MACE-MPA-0 (machine-learned potential) run on CdO8Zn7 (P3m1), (11-20)-plane biaxial strain: +2% finished: energy relative to the unstrained cell = 5.573 meV/atom, mean in-plane stress, positive in tension = 3.503 GPa
GAM run on wurtzite gallium nitride (P6_3mc), (10-10)-plane biaxial strain: +1% finished: energy relative to the unstrained cell = 2.328 meV/atom, mean in-plane stress, positive in tension = 3.260 GPa
GGA-PBEsol run on Au3Ba2GaIn4 (P-4m2), (100)-plane biaxial strain: -1% (remark: doubtful) finished: energy relative to the unstrained cell = 1.789 meV/atom
MACE-MPA-0 (machine-learned potential) run on NbSi4Ti (F222), -3.6% uniaxial strain parallel to [010] finished: energy relative to the unstrained cell = 18.01 meV/atom, uniaxial stress, positive in tension = -11.20 GPa
r2SCAN+SOC run on HfTe (I41md), +6.75% shear strain between [110] and [001] finished: energy relative to the unstrained cell = 17.44 meV/atom, shear stress = 3.567 GPa
rigid-ion Morse (force field) run on Mg5ZnO6 (P-6m2), +2% biaxial strain in the (11-20) plane, other dimensions held finished: energy relative to the unstrained cell = 7.931 meV/atom, mean in-plane stress, positive in tension = 5.408 GPa
Hartree-Fock run on CdHg3Se8Zn4 (P3m1), (10-10)-plane biaxial strain: -1.6% finished: energy relative to the unstrained cell = 4.251 meV/atom, mean in-plane stress, positive in tension = -1.518 GPa
r2SCAN+SOC run on BrIOSr2 (Ima2), (100)-plane biaxial strain: +1.5% finished: energy relative to the unstrained cell = 1.615 meV/atom, mean in-plane stress, positive in tension = 0.547 GPa
PET-MAD-S 1.6 (machine-learned potential) run on C2Zr3 (P-3m1), (11-20)-plane biaxial strain: -1.5% finished: energy relative to the unstrained cell = 5.860 meV/atom, mean in-plane stress, positive in tension = -3.991 GPa
GGA-PBEsol run on strontium pyroniobate (Cmc2_1), -0.8% uniaxial strain parallel to [001] finished: energy relative to the unstrained cell = 0.506 meV/atom, uniaxial stress, positive in tension = -1.294 GPa
r²SCAN run on GeSi5 (P3m1), +2.4% uniaxial strain parallel to [11-20] finished: energy relative to the unstrained cell = 6.303 meV/atom, uniaxial stress, positive in tension = 4.083 GPa
r²SCAN run on Cd3Hg2S4Se (R3m), (0001)-plane biaxial strain: +2% finished: energy relative to the unstrained cell = 5.839 meV/atom, mean in-plane stress, positive in tension = 1.760 GPa
PET-OMat-S+D3(BJ) (machine-learned potential) run on paraguanajuatite (bismuth selenide), +1% uniaxial strain parallel to [11-20] finished: energy relative to the unstrained cell = 0.505 meV/atom, uniaxial stress, positive in tension = 0.557 GPa
r2SCAN+rVV10 run on r-boron nitride (R3m), -1.5% uniaxial strain parallel to [11-20] finished: energy relative to the unstrained cell = 5.751 meV/atom, uniaxial stress, positive in tension = -13.82 GPa
EAM (force field) run on Ag5Au2 (I4/mmm), (100)-plane biaxial strain: +2% finished: energy relative to the unstrained cell = 6.330 meV/atom, mean in-plane stress, positive in tension = 2.896 GPa
DFT-LDA run on CaPbSr2Te4 (P2/m), +1.5% uniaxial strain parallel to [001] finished: energy relative to the unstrained cell = 1.120 meV/atom, uniaxial stress, positive in tension = 0.724 GPa
SevenNet-l3i5 (machine-learned potential) run on InOSn3 (Pm-3m), +2% biaxial strain in (001), no Poisson relaxation finished: energy relative to the unstrained cell = 3.643 meV/atom, mean in-plane stress, positive in tension = 1.175 GPa
r²SCAN run on lithium indium telluride (P-3m1), +0.75% uniaxial strain parallel to [11-20] finished: energy relative to the unstrained cell = 0.248 meV/atom, uniaxial stress, positive in tension = 0.381 GPa
GGA-PBEsol run on half-Heusler BiRhZr, (001)-plane biaxial strain: +2% finished: energy relative to the unstrained cell = 11.59 meV/atom, mean in-plane stress, positive in tension = 4.249 GPa
PET-OMat-S (machine-learned potential) run on MgTe6Zn5 (P3m1), (10-10)-plane biaxial strain: -0.8% finished: energy relative to the unstrained cell = 0.892 meV/atom, mean in-plane stress, positive in tension = -0.587 GPa
EAM (force field) run on MoTa7 (I4/mmm), (001)-plane biaxial strain: +1.5% finished: energy relative to the unstrained cell = 5.879 meV/atom, mean in-plane stress, positive in tension = 3.557 GPa
PET-OMAD-S (machine-learned potential) run on CdS3TeZn3 (Cm), +1.5% uniaxial strain parallel to [100] finished: energy relative to the unstrained cell = 1.141 meV/atom, uniaxial stress, positive in tension = 1.086 GPa
r²SCAN run on CsHSn (Ama2), +1.5% [010]/[100] shear strain finished: energy relative to the unstrained cell = 0.037 meV/atom, shear stress = 0.023 GPa
GGA-PBEsol run on indium tantalate (C2/m), +1.5% uniaxial strain parallel to [010] finished: energy relative to the unstrained cell = 2.169 meV/atom, uniaxial stress, positive in tension = 3.264 GPa